Calculations on double perovskite YNaCs2Br6 with GGA-PBEsol yield a volume of the unit cell (40 atoms) of 1412 Å³ and a volume per atom of 35.31 Å³.
Calculations on Sc2O3 in P-3m1 with PET-OMat-S (machine-learned potential) yield a cell volume (5 atoms) of 56.36 Å³.